Compound  Symmetry  Method  Reflectance (450 nm) [%]  Reflectance (550 nm) [%]  Reflectance (633 nm) [%]  Reflectance (650 nm) [%]
La5Co2In  Immm  r2SCAN  57  59  59  59